{"compound": "orthorhombic RbLaCdTe3", "space_group": "Cmcm, no. 63", "system": "carriers: holes, per-atom: 0.1", "method": "PBEsol", "superconducting temperature with 0.1 holes per atom [K]": 0.2, "superconducting temperature by anisotropic theory with 0.1 holes per atom [K]": 0.2, "electron-phonon coupling λ with 0.1 holes per atom": 0.40, "logarithmic mean energy of the phonons that couple with 0.1 holes per atom [meV]": 4.5}